Calculated properties

crystal  space group  case  theory  remark  result
Ca2Rh2In3Sn  Cm  -  r2SCAN  -  unscreened Drude ħω_p 4.50 eV; lowest bare plasma energy over all polarisations 3.46 eV; lowest plasmon energy 12.51 eV; quasi-static Q_LSPR (−ε_1/ε_2) at 633 nm 0.12; solar absorptance of an opaque sample 41 %; luminous transmittance of a 10 nm thick film 35 %
HgZnTe2  P-4m2, No. 115  F_Te center, in the growth that favours it most  r2SCAN+rVV10 with HSE06 band edges  -  formation energy with the Fermi level at midgap 1.41 eV
Ga2AsSb(110) covered by CoGa  -  -  r2SCAN with HSE06 band edges  this method failed a lab check: a barrier's change between two contacts on one III–V crystal; this method failed a lab check: a barrier's change between two nitrides or other such compounds on Si or Ge  Schottky barrier to the conduction band 0.07 eV; Schottky barrier to the valence band 0.34 eV
NaB6  Pm-3m, No. 221  -  PBEsol  -  K_0 137 GPa
Tb7P2S6  Fm-3m  -  r2SCAN  -  mass density 6.52 g/cm3; signed distance to the hull of all other phases (positive above) -11 meV/atom; electronic DOS g(E_F) 0.27 per eV per atom
K2NiF4-type SrLaCoO4  I4mm, No. 107  -  r2SCAN  -  n_o 2.501; index of refraction for c-polarized light 2.415
La2Pd3GaAl4  P-4m2, No. 115  -  r2SCAN  -  free-carrier plasma frequency 3.97 eV; Fermi velocity v_F (rms) 4.39 ×10⁵ m/s; interconnect figure of merit ρλ 15.1 ×10⁻¹⁶ Ω m²; plasma frequency along the direction where it is lowest 2.24 eV; ω_p,max 4.59 eV; ρλ along the most favorable axis 11.6 ×10⁻¹⁶ Ω m²
Ti3Nb2Mo2  C2/m  -  r2SCAN  -  volume 16.7 Å^3/atom